monoclinic Pd6AsS in P21/c, no. 14 was studied in HSE06, where its unit cell volume (Z = 4) equals 498.6 Å³.
Within rev-vdW-DF2, rhombohedral B6N5P in R32, no. 155 is found to have a unit cell volume (hexagonal axes) of 367.9 Å³ and a number of formula units Z of 3.
Within r²SCAN, triclinic CuSiO in P1, no. 1 is found to have a unit-cell volume (Z = 26) of 1086 Å³.
monoclinic RbCrI3 in C2/c, no. 15 was studied in r2SCAN+rVV10, where its volume of the conventional unit cell (Z = 8) equals 1512 Å³.
Within r²SCAN, tetragonal ScTa4C5 in I4/m, no. 87 is found to have a unit cell volume (Z = 2) of 224.8 Å³.
Within PBEsol, tetragonal VTiSi in I4/mmm, no. 139 is found to have a unit cell volume (Z = 4) of 168.2 Å³.
Within revPBE+D3, orthorhombic Ba2YInSe5 in Cmc21, no. 36 is found to have a conventional cell volume of 1041 Å³ and a number of formula units Z of 4.
Within r2SCAN+U, BaCo2V2O8 in I41/acd is found to have a cell volume (104 atoms) of 1307 Å³ and a volume per atom of 12.57 Å³.
Within TM, L21 NbRu2Ga is found to have a unit cell volume of 232.9 Å³ and a number of formula units Z of 4.
monoclinic CoNi3GeSi3 in Pm, no. 6 was studied in MACE-MPA-0 (machine-learned potential), where its cell volume V (8 atoms) equals 98.68 Å³ and its volume per atom equals 12.33 Å³.
Within r2SCAN+D3(BJ)-ATM, V2SeS in P-6m2 is found to have a unit cell volume of 56.70 Å³ and a number of formula units Z of 1.
Within PBE+D3(BJ), monoclinic Al3B5As8 in Pm, no. 6 is found to have a cell volume of 274.0 Å³ and a number of formula units Z of 1.
tetragonal KTaSiO5 in P41, no. 76 was studied in r²SCAN, where its unit cell volume (32 atoms) equals 477.4 Å³.
tetragonal FrLiMgSe2 in I-4m2, no. 119 was studied in r2SCAN+rVV10, where its unit cell volume equals 279.6 Å³ and its number of atoms in the cell equals 10.
Within r²SCAN, Rb2TiBr6 in Fm-3m is found to have a cell volume (Z = 4) of 1179 Å³ and a volume per atom of 32.74 Å³.
BaCaGe in Pnma was studied in r²SCAN, where its unit cell volume (12 atoms) equals 399.4 Å³ and its volume per atom equals 33.28 Å³.